Simulation summary

wurtzite SiGe in P63mc; PET-OMAD-S (machine-learned potential); unit cell volume 84.77 Å³; number of formula units Z 2; volume per atom 21.19 Å³
SnGe3C8 in P3m1, #156; PET-MAD-S 1.6 (machine-learned potential); unit cell volume 126.2 Å³; number of formula units Z 1
Cu2TeBr6 in R-3, #148; optPBE-vdW; volume of the conventional unit cell (hexagonal axes, Z = 3) 808.5 Å³
Al2PSb in R3m, #160; r2SCAN+rVV10; unit-cell volume (hexagonal axes) 295.0 Å³; number of formula units Z 3
InGa3Al2As2Sb4 in P1; r²SCAN; unit cell volume (Z = 1) 334.0 Å³
spinel Al2ZnS4; r²SCAN; cell volume 1005 Å³; number of formula units Z 8
ZrSiO4 in P63mc, #186; GGA-PBE; conventional cell volume (Z = 2) 287.0 Å³; volume per atom 23.91 Å³
Au4Zn in I4/mmm; r²SCAN; cell volume 167.6 Å³; number of formula units Z 2
MnCdS2 in P3m1, #156; r²SCAN; volume of the unit cell 187.4 Å³; number of formula units Z 2
Co3GdB2 in P6/mmm, #191; BEEF-vdW; unit cell volume (Z = 1) 66.43 Å³
VNi in Cmmm; r²SCAN; unit cell volume 93.86 Å³; number of atoms in the cell 8; volume per atom 11.73 Å³
Pt8Zr in I4/mmm, #139; r²SCAN; unit cell volume (18 atoms) 283.0 Å³; volume per atom 15.72 Å³